{"formula": "rhombohedral indium gallium phosphide (InGa6P7)", "sg": "R3m", "case": "+2% biaxial strain in the (0001) plane", "xc": "PBEsol", "remark": "without LO-TO splitting", "ω_max(Γ) [cm⁻¹]": 377}
{"formula": "tetragonal mercury beryllium sulfide (HgBeS2)", "sg": "I-42d", "case": "at 600 K", "xc": "r2SCAN", "heat-carrier mean free path (median) [nm]": 4.8, "median phonon group velocity (heat-carrying modes) [km s⁻¹]": 2.0, "median relaxation time of heat-carrying phonons [ps]": 3.8}
{"formula": "tantalum(110) deposited on cobalt disilicide (110), coincidence cell 2", "xc": "r2SCAN+rVV10", "work of separation W_sep [J/m^2]": 4.72, "shortest nearest-neighbor distance across the interface [Å]": 2.39, "contact potential across the interface [eV]": -0.0229}
{"formula": "orthorhombic ZnCd2STe2", "sg": "C222", "xc": "LDA", "softest optical mode frequency at q = 0 (negative if unstable) [cm⁻¹]": 19.19}
{"formula": "Ga7Te10", "sg": "R32", "case": "electrons", "xc": "r2SCAN+SOC", "remark": "The undoped crystal's own electrons and holes change the coefficient by 10 μV/K or more up to 10¹⁸ per cm³ at 900 K, and the second set's often at heavier doping and lower temperature too. Those values hang on the gap, and on giving electrons and holes the same relaxation time. r2SCAN usually makes a gap too narrow. In the DFT code and without spin-orbit coupling, HSE06 gives these bands a gap of 1.58 eV", "(S²σ/τ)_max at T = 300 K [×10¹⁰ W/(m K² s)]": 12, "(S²σ/τ)_max at T = 600 K [×10¹⁰ W/(m K² s)]": 19, "(S²σ/τ)_max at T = 900 K [×10¹⁰ W/(m K² s)]": 21}
{"formula": "amorphous Ge–As–Te–Se (11 at.% Ge, 11 at.% As, 16 at.% Te and 62 at.% Se)", "xc": "r2SCAN+rVV10", "remark": "a learned potential made the glass; its conductivities tend to be high", "Cahill minimum lattice thermal conductivity at 300 K [W m-1 K-1]": 0.24, "high-temperature limit of the Cahill-Pohl minimum thermal conductivity [W m-1 K-1]": 0.25, "longitudinal sound velocity vl [km s⁻¹]": 2.13, "shear-wave velocity VS [km s⁻¹]": 1.13}
{"formula": "cubic intermetallic MnSn4", "sg": "Im-3m", "xc": "r2SCAN", "theoretical energy band gap [eV]": 0.00}
{"formula": "rhombohedral rubidium sodium cadmium bromide (Rb3Na3CdBr8)", "sg": "R-3m", "xc": "r2SCAN+rVV10", "closest Cd–Br contact distance [Å]": 2.82, "closest Na–Br contact distance [Å]": 2.97, "closest Rb–Br contact distance [Å]": 3.36}
{"formula": "monoclinic potassium chromium titanium telluride (K2Cr2TiTe6)", "sg": "C2/m", "xc": "r2SCAN+rVV10", "magnetisation μ0M [T]": 0.21, "spin polarization at EF [%]": 92}
{"formula": "monoclinic CsAc(SeO3)2", "sg": "C2/c", "xc": "r2SCAN", "Vzz(Se) [×10²¹ V/m²]": -34.8, "asymmetry parameter of the electric field gradient at Se": 0.19}
{"formula": "Ba4SnS5", "sg": "I4", "xc": "r2SCAN+rVV10", "B0 [GPa]": 44}
{"formula": "LaNiSiN", "sg": "P4/nmm", "xc": "PBEsol", "elastic modulus C33 [GPa]": 288.2, "elastic modulus C44 [GPa]": 78.83, "Hill-averaged Poisson ratio": 0.297, "longitudinal wave velocity of the polycrystalline aggregate [km s⁻¹]": 6.065, "vt (polycrystal) [km s⁻¹]": 3.261, "Debye characteristic temperature from elastic data [K]": 440.5}
{"formula": "hexagonal intermetallic Yb7Au3", "sg": "P6_3mc", "xc": "r2SCAN", "ρλ product along the least favorable axis [×10⁻¹⁶ Ω m²]": 38.0}
{"formula": "orthorhombic rubidium beryllium phosphide (RbBeP)", "sg": "Pnma", "xc": "r2SCAN+rVV10", "theoretical min. direct gap [eV]": 2.47}
{"formula": "monoclinic strontium cobalt nitride (SrCoN3)", "sg": "C2/m", "xc": "r2SCAN", "net magnetization [μ_B/atom]": 0.00}
{"formula": "monoclinic Pb2VO(AsO4)2", "sg": "P2_1/c", "xc": "r2SCAN+U", "Vzz(V) [×10²¹ V/m²]": 3.54, "asymmetry parameter of the electric field gradient at V": 0.34, "V NQCC (absolute value) [MHz]": 4.44, "frequency of the uppermost V NQR line [MHz]": 0.941}
{"formula": "tetragonal yttrium iron oxide (YFeO4)", "sg": "I4_1/amd", "xc": "r2SCAN+SOC", "O orbital magnetic moment (spin quantization axis along c) [μB]": 0.001, "O orbital moment for magnetization along the a axis [μB]": 0.003}
{"formula": "orthorhombic Ca2Ge", "xc": "r2SCAN+SOC", "SOC-corrected r2SCAN band gap [eV]": 0.60}
{"formula": "monoclinic La2Al2Ge2C", "sg": "C2/m", "xc": "r2SCAN", "density of states at the Fermi energy [per eV per atom]": 0.10}
{"formula": "orthorhombic MgTe2O5", "sg": "Pbcn", "case": "N substituting for O, site 4c at 0 0.44 0.25, in the growth that favours it most", "xc": "r2SCAN with HSE06 band edges", "remark": "further charges may be stable", "formation energy at the VBM for charge state 0 [eV]": 3.54, "formation energy at the VBM for charge state -1 [eV]": 4.11}
{"formula": "orthorhombic barium silicide (Ba2Si)", "sg": "Pnma", "case": "(001) slab, 10.0 Å film", "xc": "r2SCAN", "average nearest-neighbour interatomic distance [Å]": 3.293, "film thickness t from the outermost nuclear positions [Å]": 8.456, "shortest interatomic contact [Å]": 3.237}
{"formula": "orthorhombic strontium cobalt rhodium oxide (Sr2CoRhO5)", "sg": "Cmc2_1", "xc": "r2SCAN+U", "C44 [GPa]": 53.7, "C55 [GPa]": 62.5, "C66 [GPa]": 54.4}
{"formula": "wolframite-type InVO4", "sg": "P2/c", "xc": "HSE06+BSE", "binding energy of the lowest zero-momentum exciton [eV]": 0.405, "E_opt (first bright exciton) [eV]": 2.634, "refractive index at λ = 589 nm from the Bethe–Salpeter equation": 2.648}
{"formula": "orthorhombic strontium scandium gallium sulfide (Sr2ScGaS5)", "sg": "Cmc2_1", "case": "Si substituting for Ga", "xc": "r2SCAN with HSE06 band edges", "donor level (+/0) above Ev [eV]": 2.40, "donor level (+/0) below Ec [eV]": 0.54}
{"formula": "tetragonal intermetallic MgZrAg(001)", "sg": "P4/nmm", "xc": "r2SCAN", "electron work function [eV]": 3.78}
{"formula": "silicon disulfide (100) deposited on magnesium fluoride (101)", "xc": "r2SCAN+rVV10", "work of separation W_sep [J/m^2]": 0.17, "shortest nearest-neighbor distance across the interface [Å]": 2.90, "interface dipole [eV]": -0.46}
{"formula": "hexagonal intermetallic MnAl5", "sg": "P-62m", "xc": "r2SCAN", "Mn 3d PDOS at EF (states/eV/Mn atom)": 1.02, "Al 3p PDOS at EF (states/eV/Al atom)": 0.18}
{"formula": "monoclinic nickel manganese telluride (NiMnTe2)", "sg": "P2_1/c", "xc": "HSE06", "theoretical energy band gap [eV]": 0.00}
{"formula": "CuInSiTe4", "sg": "I-4", "case": "(001) surface, ending in Si over 2 Te, from the bulk band edges", "xc": "HSE06", "surface electron affinity (EA) [eV]": 3.92}
{"formula": "tetragonal Sc2TeO6", "sg": "P4_2/mnm", "xc": "r2SCAN shifted to the HSE06 gap", "n(E ⊥ c) at 589 nm": 1.95, "index of refraction for c-polarized light (589 nm)": 2.05}
{"formula": "Mg2Mo4NiRh5", "sg": "I4/mmm", "case": "+2% biaxial strain in the (001) plane", "xc": "r2SCAN", "DOS near EF (about ±0.4 eV) [states/eV per atom]": 0.692, "half-trace of the in-plane stress tensor (compression negative) [GPa]": 6.043}
{"formula": "tetragonal yttrium carbide (Y3C4)", "sg": "P4/mnc", "xc": "r2SCAN", "B0 [GPa]": 120}